{"compound": "monoclinic Zr₃HfLi₂N₆", "space_group": "Cm", "method": "r2SCAN meta-GGA", "unit-cell volume [Å³]": 282.2, "number of formula units Z": 2, "volume per atom [Å³]": 11.76}
{"compound": "SnTeO4F2", "space_group": "Pbcn", "method": "r2SCAN+rVV10", "unit-cell volume [Å³]": 395.8, "number of atoms in the cell": 32}
{"compound": "MnFePdCo", "space_group": "P4mm", "method": "PET-OMat-S (machine-learned potential)", "unit-cell volume (Z = 1) [Å³]": 53.02}
{"compound": "tetragonal PdRh₂Ru", "space_group": "P4/mmm", "method": "DFT (PBEsol)", "unit-cell volume [Å³]": 54.88, "number of formula units Z": 1}
{"compound": "monoclinic Ni₂Pt₂Co₃Mn", "space_group": "C2/m", "method": "DFT (PBEsol)", "unit-cell volume (16 atoms) [Å³]": 192.1}
{"compound": "orthorhombic NiLa₃", "space_group": "Pnma", "method": "PET-OMat (a learned potential that was trained on PBE), at its own relaxed structure and not DFT's", "unit-cell volume [Å³]": 481.1, "number of atoms in the cell": 16}
{"compound": "VO2", "space_group": "I41/amd", "method": "r2SCAN meta-GGA", "unit-cell volume (Z = 4) [Å³]": 129.8}
{"compound": "rhombohedral SrBaNH", "space_group": "R3̄m", "method": "r2SCAN+rVV10", "unit-cell volume (hexagonal axes, Z = 6) [Å³]": 501.8}
{"compound": "tetragonal CuTiZr", "space_group": "P4/nmm", "method": "DFT (PBEsol)", "unit-cell volume [Å³]": 99.94, "number of formula units Z": 2}
{"compound": "monoclinic GeSi₂O₆", "space_group": "C2", "method": "r2SCAN meta-GGA", "unit-cell volume [Å³]": 465.1, "number of formula units Z": 4}
{"compound": "CaPt3P", "space_group": "P4mm", "method": "PET-MAD-S 1.6 (machine-learned potential)", "unit-cell volume [Å³]": 87.63, "number of atoms in the cell": 5}
{"compound": "B2 MoW", "space_group": "Pm3̄m", "method": "DFT (PBEsol)", "unit-cell volume [Å³]": 31.07, "number of formula units Z": 1, "volume per atom [Å³]": 15.54}